Calculated properties

DFT (PBE) run on YCoSi (Pnma) finished: cell volume V = 199.9 Å³, number of atoms in the cell = 12
HSE06 hybrid DFT run on Ba2GeS4 (P21/m, #11) finished: cell volume V (Z = 2) = 394.7 Å³, volume per atom = 28.20 Å³
r2SCAN meta-GGA run on Mo2Ta8NbTi (P-1, #2) finished: cell volume V (12 atoms) = 210.2 Å³
HSE06 hybrid DFT run on Ga4Zn3Ge3N10 (P21, #4) finished: cell volume V = 454.0 Å³, number of formula units Z = 2
PET-OMAD-S (machine-learned potential) run on rock-salt NaCl (Fm-3m, #225) finished: cell volume V (Z = 4) = 176.6 Å³
r2SCAN meta-GGA run on GaIn5As2Sb4 (Cm, #8) finished: cell volume V = 763.4 Å³, number of atoms in the cell = 24, volume per atom = 31.81 Å³
r2SCAN meta-GGA run on Al2SiO5 (C2/c, #15) finished: cell volume V (32 atoms) = 269.6 Å³
DFT (PBEsol) run on AgCa2 (Pnma, #62) finished: cell volume V = 381.8 Å³, number of formula units Z = 4, volume per atom = 31.81 Å³
DFT (PBEsol) run on 1T-NiTe2 finished: cell volume V = 65.40 Å³, number of atoms in the cell = 3
PET-OMAD-S (machine-learned potential) run on RbLiTe (F-43m, #216) finished: cell volume V (Z = 4) = 461.6 Å³, volume per atom = 38.46 Å³
DFT-LDA run on Pb2Ta3S6 (R3m) finished: cell volume V (hexagonal axes, Z = 3) = 657.7 Å³, volume per atom = 19.93 Å³
r2SCAN meta-GGA run on SnInZr (Cmcm, #63) finished: cell volume V (Z = 4) = 272.5 Å³
HSE06 hybrid DFT run on SnZn4GeO8 (C2/m, #12) finished: cell volume V (28 atoms) = 311.1 Å³
PET-OMat-S (machine-learned potential) run on Ti2HfN3 (I4/mmm, #139) finished: cell volume V = 125.3 Å³, number of formula units Z = 2, volume per atom = 10.44 Å³
PW91 run on hcp Mg (P63/mmc) finished: cell volume V = 45.82 Å³, number of atoms in the cell = 2
r2SCAN+rVV10 run on PtRh (P4/mmm, #123) finished: cell volume V = 28.69 Å³, number of formula units Z = 1
EAM (force field) run on PtCuAl2 (P-3m1) finished: cell volume V (Z = 1) = 66.78 Å³
r2SCAN meta-GGA run on HfSr2O4 (P42/ncm, #138) finished: cell volume V (Z = 4) = 426.2 Å³
r2SCAN meta-GGA run on Zn2Ge3Ta2O13 (P-1, #2) finished: cell volume V = 417.6 Å³, number of formula units Z = 2
DFT (PBE) run on ZnMgO2 (P3m1, #156) finished: cell volume V = 49.21 Å³, number of atoms in the cell = 4
r2SCAN meta-GGA run on Tl4Zr4C3 (R-3m, #166) finished: cell volume V (hexagonal axes) = 646.1 Å³, number of formula units Z = 3
r2SCAN meta-GGA run on Rh2BaSiS6 (Cc, #9) finished: cell volume V (Z = 8) = 1852 Å³, volume per atom = 23.15 Å³
SevenNet-l3i5 (machine-learned potential) run on Mn2PtNi5 (P4/mmm) finished: cell volume V = 96.25 Å³, number of formula units Z = 1
DFT (PBEsol) run on CuAg2Nb (P4/mmm, #123) finished: cell volume V = 64.16 Å³, number of formula units Z = 1